{"formula": "SnTe5", "sg": "P2/m", "xc": "r2SCAN+rVV10", "energy above the hull (EAH) [meV/atom]": 42, "cohesive energy of the solid [eV atom⁻¹]": 2.72, "total DOS at the Fermi energy [per eV per atom]": 0.40, "bare linear specific-heat coefficient γ_b [mJ/(mol K²)]": 5.70, "mass density [g cm⁻³]": 6.51, "formation energy E_f calculated with spin–orbit coupling (SOC) [eV atom⁻¹]": -0.054}
{"formula": "Ba2Au4InGa3", "sg": "P-4m2", "xc": "r²SCAN", "energy above the hull (EAH) [meV/atom]": 6, "cohesive energy of the solid [eV atom⁻¹]": 3.50, "total DOS at the Fermi energy [per eV per atom]": 0.56, "bare linear specific-heat coefficient γ_b [mJ/(mol K²)]": 13.1, "mass density [g cm⁻³]": 9.73, "formation energy E_f calculated with spin–orbit coupling (SOC) [eV atom⁻¹]": -0.640}
{"formula": "MoMn2Pd9", "sg": "P4/mmm", "xc": "r²SCAN", "energy above the hull (EAH) [meV/atom]": 11, "cohesive energy of the solid [eV atom⁻¹]": 4.34, "total DOS at the Fermi energy [per eV per atom]": 0.60, "bare linear specific-heat coefficient γ_b [mJ/(mol K²)]": 17.0, "mass density [g cm⁻³]": 10.82}
{"formula": "Y3AlO", "sg": "Pm-3m", "xc": "r²SCAN", "energy above the hull (EAH) [meV/atom]": 12, "cohesive energy of the solid [eV atom⁻¹]": 5.24, "total DOS at the Fermi energy [per eV per atom]": 0.57, "bare linear specific-heat coefficient γ_b [mJ/(mol K²)]": 6.75, "mass density [g cm⁻³]": 4.89}
{"formula": "Sr2CaZn", "sg": "Imm2", "xc": "r²SCAN", "energy above the hull (EAH) [meV/atom]": 74, "cohesive energy of the solid [eV atom⁻¹]": 1.84, "total DOS at the Fermi energy [per eV per atom]": 0.90, "bare linear specific-heat coefficient γ_b [mJ/(mol K²)]": 8.48, "mass density [g cm⁻³]": 2.97}
{"formula": "SrCu2Zn5", "sg": "Immm", "xc": "r²SCAN", "energy above the hull (EAH) [meV/atom]": 77, "cohesive energy of the solid [eV atom⁻¹]": 2.25, "total DOS at the Fermi energy [per eV per atom]": 0.41, "bare linear specific-heat coefficient γ_b [mJ/(mol K²)]": 7.68, "mass density [g cm⁻³]": 6.51}
{"formula": "La5SnTe4", "sg": "I4/m", "xc": "r2SCAN+rVV10", "energy above the hull (EAH) [meV/atom]": 0.0, "cohesive energy of the solid [eV atom⁻¹]": 5.17, "total DOS at the Fermi energy [per eV per atom]": 0.54, "bare linear specific-heat coefficient γ_b [mJ/(mol K²)]": 12.6, "mass density [g cm⁻³]": 6.43, "formation energy E_f calculated with spin–orbit coupling (SOC) [eV atom⁻¹]": -1.705}
{"formula": "TiRu4Si3", "sg": "Pmmm", "xc": "r²SCAN", "energy above the hull (EAH) [meV/atom]": 62, "cohesive energy of the solid [eV atom⁻¹]": 6.24, "total DOS at the Fermi energy [per eV per atom]": 0.15, "bare linear specific-heat coefficient γ_b [mJ/(mol K²)]": 2.72, "mass density [g cm⁻³]": 8.69}
{"formula": "Ta2CoRh5", "sg": "Pbam", "xc": "r²SCAN", "energy above the hull (EAH) [meV/atom]": 4, "cohesive energy of the solid [eV atom⁻¹]": 6.54, "total DOS at the Fermi energy [per eV per atom]": 0.49, "bare linear specific-heat coefficient γ_b [mJ/(mol K²)]": 9.20, "mass density [g cm⁻³]": 13.72, "formation energy E_f calculated with spin–orbit coupling (SOC) [eV atom⁻¹]": -0.559}
{"formula": "CaPd2Zn3", "sg": "Cmcm", "xc": "r²SCAN", "energy above the hull (EAH) [meV/atom]": 68, "cohesive energy of the solid [eV atom⁻¹]": 2.98, "total DOS at the Fermi energy [per eV per atom]": 0.36, "bare linear specific-heat coefficient γ_b [mJ/(mol K²)]": 5.10, "mass density [g cm⁻³]": 6.89}
{"formula": "Sr3CrNb2O9", "sg": "P-3m1", "xc": "r2SCAN+U", "energy above the hull (EAH) [meV/atom]": 14, "total DOS at the Fermi energy [per eV per atom]": 0.14, "bare linear specific-heat coefficient γ_b [mJ/(mol K²)]": 5.1, "mass density [g cm⁻³]": 5.68}
{"formula": "ScV2Ga4", "sg": "I4/mmm", "xc": "r²SCAN", "energy above the hull (EAH) [meV/atom]": 0.0, "cohesive energy of the solid [eV atom⁻¹]": 4.04, "total DOS at the Fermi energy [per eV per atom]": 0.42, "bare linear specific-heat coefficient γ_b [mJ/(mol K²)]": 6.86, "mass density [g cm⁻³]": 6.45}
{"formula": "Pd5Cu3", "sg": "Cmmm", "xc": "r²SCAN", "energy above the hull (EAH) [meV/atom]": 15, "cohesive energy of the solid [eV atom⁻¹]": 4.10, "total DOS at the Fermi energy [per eV per atom]": 0.88, "bare linear specific-heat coefficient γ_b [mJ/(mol K²)]": 16.56, "mass density [g cm⁻³]": 10.93}
{"formula": "CrNi2Ru", "sg": "Pmmn", "xc": "r²SCAN", "energy above the hull (EAH) [meV/atom]": 54, "cohesive energy of the solid [eV atom⁻¹]": 4.72, "total DOS at the Fermi energy [per eV per atom]": 1.00, "bare linear specific-heat coefficient γ_b [mJ/(mol K²)]": 9.44, "mass density [g cm⁻³]": 9.54}
{"formula": "Pd2Au2Sn", "sg": "Imma", "xc": "r²SCAN", "energy above the hull (EAH) [meV/atom]": 66, "cohesive energy of the solid [eV atom⁻¹]": 3.91, "total DOS at the Fermi energy [per eV per atom]": 0.42, "bare linear specific-heat coefficient γ_b [mJ/(mol K²)]": 4.90, "mass density [g cm⁻³]": 13.67, "formation energy E_f calculated with spin–orbit coupling (SOC) [eV atom⁻¹]": -0.249}
{"formula": "MgZr2Ni9", "sg": "P4/mmm", "xc": "r²SCAN", "energy above the hull (EAH) [meV/atom]": 50, "cohesive energy of the solid [eV atom⁻¹]": 4.87, "total DOS at the Fermi energy [per eV per atom]": 0.39, "bare linear specific-heat coefficient γ_b [mJ/(mol K²)]": 11.0, "mass density [g cm⁻³]": 8.17}